According to r2SCAN+U, F3 O3 V2 (P1) has an energy above hull of 23 meV/atom and a density of 3.44 g/cm³.
At the DFT (r2SCAN) level, perovskite cadmium metastannate shows a field gradient Vzz (Cd) of -7.19 ×10²¹ V/m², a field gradient's asymmetry (Cd) of 0.13, a field gradient Vzz (Sn) of 3.23 ×10²¹ V/m² and a field gradient's asymmetry (Sn) of 0.22.